TaInSrO$_5$ [C2/c]; DFT-r2SCAN; average QTAIM charge of Sr: 1.67 e; average QTAIM charge of In: 1.88 e; average QTAIM charge of Ta: 3.06 e; average QTAIM charge of O: -1.32 e
CuLaO$_3$ [R$\bar{3}$c], substitutional Re impurity at the Cu site ($\mathrm{Re_{Cu}}$), 1 in every 8 substituted; DFT-r2SCAN (remark: doubtful: two programs disagree under PBEsol); energy of substitution: -5.0 eV